First-principles data

B2 rhodium aluminide, +2% biaxial strain parallel to (111), zero out-of-plane strain | HSE06 | lowest optical phonon at the zone centre (negative if imaginary) 248.5 cm⁻¹
Al2BaGe2O8 in C2/c, No. 15 | HSE06 | electronic permittivity 2.61 | refractive index 1.61 | birefringence 0.016 | reflectance below the gap 0.055 | electronic polarisability 16.5 Å³ per formula unit